Computed values

PBE0 run on cubic indium sesquioxide, In-site vacancy (remark: v_In(+2) can rearrange into a lower defect; the host may rearrange around v_In(+2); the host may rearrange around v_In(+1)) finished: transition level above valence band (+2/+1) = 0.95 eV
HSE12s run on ErOF (erbium oxide fluoride) (P4/nmm, No. 129) finished: largest spin moment on one atom = 2.983 μB
DFT-r2SCAN run on Mg₂Ag₇Sn₂ (C2/m, No. 12) finished: reflectance (450 nm) = 67 %, reflectance (550 nm) = 64 %, reflectance (633 nm) = 68 %, reflectance (650 nm) = 68 %
DFT-r2SCAN run on Mn3Rh4Al (Pmmm) finished: log moment slope with log volume = 0.37, hydrostatic bulk modulus = 187 GPa
PET-OMAD-S (machine-learned potential) run on AgIn₂ (Fm-3m, No. 225) finished: Poisson's ratio (Hill average) = 0.405, longitudinal speed of sound in a polycrystal = 3.004 km/s, transverse speed of sound in a polycrystal = 1.199 km/s, elastic Debye temperature = 141.3 K
HSE06+SOC run on kappa-aluminum trifluoride, electrons finished: Seebeck coefficient at 900 K (doping 1e+18 per cm³) = -562 μV/K, Seebeck coefficient at 900 K (doping 1e+19 per cm³) = -365 μV/K, Seebeck coefficient at 900 K (doping 1e+20 per cm³) = -180 μV/K
DFT-PBEsol run on BaB₂GeO₆ (R-3, No. 148), uniaxial [0001] strain of +0.75% finished: lowest optical phonon at the zone centre (negative if imaginary) = 98.31 cm⁻¹, mean electronic relative permittivity = 3.348, long-wavelength refractive index (mean over directions) = 1.830, birefringence (extraordinary less ordinary index) = -0.106
DFT-HSE06 run on C₂H₄LiO₅P(021) slab (P2₁/c, No. 14), a half layer of H termination above LiO, from the bulk band edges finished: surface electron affinity = 1.07 eV
r2SCAN+U shifted to the HSE06 gap run on Na₃Fe₅O₉ (C2/c, No. 15) finished: refractive index at long wavelengths = 1.95, electronic permittivity = 3.79, refractive index at 589 nm = 2.02, birefringence at long wavelengths = 0.048, birefringence at 589 nm = 0.057, Abbe number = 17
DFT-r2SCAN run on chalcopyrite CuGaS2 (I-42d) finished: nearest neighbours (Cu–S) = 2.29 Å, nearest neighbours (Ga–S) = 2.29 Å
r2SCAN+rVV10 run on CuZrF6·4H2O (P21/c) finished: mean phonon frequency (Cu) = 198 cm-1, mean phonon frequency (Zr) = 232 cm-1, mean phonon frequency (O) = 434 cm-1, mean phonon frequency (H) = 1699 cm-1, mean phonon frequency (F) = 260 cm-1
DFT-PBEsol run on Hf₄ZrIr₅ (P4/mmm, No. 123), constrained to the Hf₄ZrCo₅ lattice (remark: doubtful) finished: density of states within about 0.2 eV of the Fermi level = 0.793 states/eV per atom
DFT-HSE06 run on RbBiCr₄O₁₄ (P2₁/c, No. 14), Sn at the Bi position (remark: further charges may be stable) finished: transition level above valence band (+1/-1) = 2.78 eV, transition level below conduction band (+1/-1) = 0.65 eV
DFT-HSE06 run on KTaO₃ (potassium tantalum oxide) (Pm-3m, No. 221) finished: net moment = 0.00 μB per atom
DFT-r2SCAN run on LaMg₂In (F-43m, No. 216) finished: volume = 26.2 Å³ per atom
DD-RSH-CAM with spin-orbit coupling run on MgPdF₆ (R-3, No. 148) finished: computed band gap = 7.82 eV
DFT-r2SCAN run on Cd₅S₃Se₂ (Cm, No. 8), P at the S position (site 1 of 2), sublattice concentration 1/9 (remark: doubtful) finished: net spin moment of the cell = 0.470 μB, largest spin moment on one atom = 0.133 μB
r2SCAN+rVV10 run on MnPtNi₄ (Cmmm, No. 65), uniaxial [100] strain of -0.75% finished: density of states within about 0.2 eV of the Fermi level = 0.718 states/eV per atom, spin polarisation near the Fermi level = -49.73 %, largest spin moment on one atom = 3.785 μB
r2SCAN+D3(BJ) run on TaWS₂Se₂ (P3m1, No. 156) finished: lowest optical phonon at the zone centre (negative if imaginary) = 21.01 cm⁻¹
DFT-r2SCAN run on Ta₃Ir₄Al (P4/mmm, No. 123) finished: colour CIELAB (L*) = 76, colour CIELAB (a*) = -3, colour CIELAB (b*) = -3, colour CIELAB (C*) = 4
DFT-r2SCAN run on Pb(HF₂)₂ (Fddd, No. 70) finished: field gradient Vzz (Pb) = 2.95 ×10²¹ V/m², field gradient's asymmetry (Pb) = 0.88, field gradient Vzz (H) = 0.89 ×10²¹ V/m², field gradient's asymmetry (H) = 0.00, quadrupole coupling size (H) = 0.061 MHz, highest NQR line (H) = 0.046 MHz
ensemble Monte Carlo (on r2SCAN's valleys corrected by HSE06) run on CdAs₂ (cadmium diarsenide) (I4₁22, No. 98) (remark: with couplings borrowed from higher states) finished: fall of the electrons' velocity between the field of its maximum and twice that field = 19 %, maximum drift velocity of electrons = 1.03 10⁷ cm/s, field at which electrons reach 90% of their maximum velocity = 11 kV/cm, electron mobility along the field by Monte Carlo = 960 cm²/(V s), mean velocity of electrons over their first 50 nm at 100 kV/cm = 3.30 10⁷ cm/s
r2SCAN+U run on RbCaNpBr₆ (P-31c, No. 163) finished: mean Bader basin volume (Rb) = 30.8 Å³, mean Bader basin volume (Ca) = 13.9 Å³, mean Bader basin volume (Np) = 22.5 Å³, mean Bader basin volume (Br) = 45.0 Å³
DFT-r2SCAN run on PdNb₂O₆ (C2/c, No. 15) finished: hole mass (at 2° from c) = 2.1 m_e, hole mass (along b) = 11 m_e, hole mass (at 2° from the normal to the bc plane) = 24 m_e